Calculated properties

Task: estimate the VASP (PBEsol with hybrid band edges) result for AlAs, doped with 10^19.3 cm⁻³ Be, grown at 900 °C with anion share 1.
Answer: log10 of the holes per cm³ 18.14, log10 of the solubility per cm³ 19.13 and supersaturation 0.0623 eV

Task: estimate the DFT-PBEsol result for ordered Zn$_{0.25}$Cd$_{0.75}$S (space group P$\bar{4}$3m, no. 215).
Answer: transverse speed of sound in a polycrystal 2.099 km/s and elastic Debye temperature 246.2 K

Q: What does r2SCAN+D4 give for BiYO$_2$Cl$_2$ (space group P4/nmm, no. 129)?
A: The density is 6.26 g/cm³ and the energy above competing phases is 17 meV/atom.

Task: estimate the DFT-PBE result for Al$_3$Ag (space group Cmmm, no. 65).
Answer: density of states within about 0.2 eV of the Fermi level 0.358 states/eV per atom

Q: What does DFT (r2SCAN) give for RaMnGaN4 (space group I-4)?
A: The highest vibration at Γ, without the longitudinal shift is 994 cm⁻¹, the frequency of the strongest infrared line is 801 cm⁻¹, the share of the strongest infrared line in the strength of all is 59 %, the strength of the strongest infrared line is 8388 km/mol per formula unit and the strength per volume of all the infrared lines is 117.99 km/mol per Å³.

Q: What does r2SCANh give for SnZrGe2Si2N8 (space group Pm) (+3% biaxial strain in the (010) plane, other dimensions held)?
A: The calculated smallest direct gap is 2.459 eV.

Task: estimate the WC result for ZnMgSSe (space group P3m1, no. 156) (-0.5% isotropic strain within the (0001) plane).
Answer: calculated smallest direct gap 1.703 eV

Q: What does PET-OMat-S+D3(BJ) (machine-learned potential) give for a sheet of ZrSnS4 (space group P2/m) (1 layer)?
A: The cleavage energy is 0.36 J/m2.

Task: estimate the r2SCAN fit to orders, Monte Carlo result for MnMg$_2$As$_2$ (space group Ibam, no. 72) (transition: Néel).
Answer: Néel temperature by the fit to orders 514 K

Task: estimate the DFT (r2SCAN) result for Ag$_6$GeO$_4$I$_2$ (space group R3, no. 146).
Answer: formation energy -0.51 eV/atom

Task: estimate the PBEsol+DMFT at 600 K with a fixed double counting result for NiAs-type CoSb (double counting: fixed, kelvin: 600).
Answer: magnetic ions' share of the states at the poorer edge of the gap by DMFT, taken as 0 if there is no gap or a wide band sets it 0.0 %

Task: estimate the an independent-particle absorption spectrum (r2SCAN+rVV10, shifted to HSE06's gap) result for TiSrCl$_6$ (space group P1, no. 1).
Answer: birefringence at 589 nm 0.079, refractive index at 589 nm 2.04 and calculated height of the onset of absorption above the band gap 0.06 eV